Formula & Space group & Theory & Remark & Bulk-to-shear modulus ratio & Longitudinal wave speed c_L [km/s] & v_t [km/s] & v_m [km/s] & Debye temp. [K] & κ_ph,min [W m⁻¹ K⁻¹] \\
\hline
RhInSn & F-43m & DFT (r2SCAN) & metallic, and in good metals electrons carry most of the heat & 3.18 & 4.26 & 2.01 & 2.26 & 244 & 0.60 \\